Calculated properties

ditantalum silicide (Ta$_{2}$Si) (space group I4/mcm)
functional: the learned potential PET-MAD (at r2SCAN's structures)
ML-potential formation energy E$_{form}$: -0.616 eV per atom
energy above the convex hull of other compositions from a machine-learning potential: -16 meV atom⁻¹
pressure predicted by a machine-learning interatomic potential for the DFT-relaxed cell: 0.0 GPa
experiment: formation enthalpy -30.7 kcal/mol (298 K)